DFT results

crystal & symmetry & method & result \\
\hline
LiTaIr$_{2}$ & #225 & r2SCAN meta-GGA & average partial charge on lithium by Bader partitioning 0.84 e; average partial charge on tantalum by Bader partitioning 1.68 e; average partial charge on iridium by Bader partitioning -1.26 e \\
C$_{8}$H$_{8}$Cd$_{2}$N$_{16}$ & #14 & r2SCAN+rVV10 & average partial charge on cadmium by Bader partitioning 1.31 e; average partial charge on carbon by Bader partitioning 1.30 e; average partial charge on nitrogen by Bader partitioning -0.95 e; average partial charge on hydrogen by Bader partitioning 0.28 e \\